Simulation summary

Q: What does DFT-PBE give for CaMg2Bi2 [P-3m1]?
A: The unit cell volume is 154.0 Å³, the number of formula units Z is 1 and the volume per atom is 30.80 Å³.

Q: What does DFT (r2SCAN) give for monoclinic FeBiSbF₈ [Cm, no. 8]?
A: The unit cell volume (Z = 2) is 320.2 Å³.

Q: What does DFT (r2SCAN) give for tetragonal Rb₂RuClBr₅ [I4mm, no. 107]?
A: The unit cell volume (18 atoms) is 570.6 Å³.

Q: What does DFT (r2SCAN) give for tetragonal SrAu₄S₃ [I4/m, no. 87]?
A: The unit cell volume is 1729 Å³ and the number of formula units Z is 8.

Task: estimate the DFT (r2SCAN) result for monoclinic H₁₀B₂N₂ (hydrazine bisborane) [Pc, no. 7].
Answer: unit cell volume 210.8 Å³, number of formula units Z 2 and volume per atom 7.530 Å³

Task: estimate the SCAN result for NaMgIrH6 [F-43m].
Answer: unit cell volume 312.1 Å³ and number of atoms in the cell 36

Task: estimate the HSE03 result for rhombohedral Ti₂GaAl₃ [R-3m, no. 166].
Answer: unit cell volume (hexagonal axes, 18 atoms) 281.4 Å³

Q: What does GFN1-xTB (tight binding) give for cubic Ti (titanium) [Im-3m, no. 229]?
A: The unit cell volume (2 atoms) is 35.47 Å³ and the volume per atom is 17.73 Å³.